Within GGA-PBEsol, In5P4Sb in Imm2 (-3.6% biaxial strain in the (100) plane) is found to have a lowest optical phonon at the zone centre (negative if imaginary) of 35.06 cm⁻¹.
Within r²SCAN, Ga$_3$Mg$_3$Ni in #12 is found to have a volume of 17.8 Å³/atom.
Within GGA-PBEsol, Co$_4$PdPt in #10 is found to have a lowest optical phonon at the zone centre (negative if imaginary) of 95.22 cm⁻¹.
AuPd$_6$V in #123 was studied in r²SCAN, where its volume equals 15.0 Å³/atom.
KS$_2$Sc in #166 was studied in r²SCAN, where its hole mass (in the ab plane) equals 0.52 m_e and its hole mass (along c) equals 4.7 m_e.
AuOY in #129 was studied in N12, where its calculated gap between filled and empty levels equals 0.000 eV.
Within r²SCAN, CoGa$_2$Li$_4$ in #166 is found to have a density of 3.83 g/cm³, an energy above competing phases of 118 meV/atom, a cohesive energy of 2.55 eV/atom and a states at Fermi level of 0.35 per eV per atom.
potassium metastannate in #62 was studied in AMSET without the carriers' screening of phonons (r2SCAN's bands fitted to HSE06's, with spin-orbit coupling), where its share of polar phonons in the pure crystal's scattering of electrons at 900 K equals 99 %, its ratio of the best axis's peak power factor with electrons at 900 K by AMSET to the worst axis's at that doping equals 1.7, its peak power factor with electrons at 900 K by AMSET along the best axis equals 2.3 μW/(cm K²), its conductivity with 10¹⁹ electrons per cm³ at 900 K by AMSET equals 8 S/cm and its mobility with 10¹⁹ electrons per cm³ at 900 K by AMSET equals 5 cm²/(V s).
Within r2SCAN+SOC, neutral Ta on the Rh site (Ta$_{Rh}$) in Rh$_2$Ta$_3$V$_3$ in #155 (cell size N$_{atoms}$ = 32) is found to have a density of states within about 0.4 eV of the Fermi level of 0.801 states/eV per atom.
Within r2SCAN+rVV10, BiMg in #12 is found to have a quadrupole coupling size (Bi) of 518 MHz and a highest NQR line (Bi) of 79.2 MHz.
Al$_2$Cu$_2$S$_3$Te in #5 ((100) biaxial strain, ε = +0.75%) was studied in GGA-PBEsol, where its lowest optical phonon at the zone centre (negative if imaginary) equals 69.38 cm⁻¹.
Within r2SCAN+rVV10, AuBaLaSe$_2$Te in #63 is found to have an electron density of states mass of 1.3 m_e, an effective density of conduction states at 300 K of 3.6e+19 per cm³, a distance to the next conduction band of 0.06 eV, a hole mass of 0.62 m_e, a hole density of states mass of 1.1 m_e and an effective density of valence states at 300 K of 3e+19 per cm³.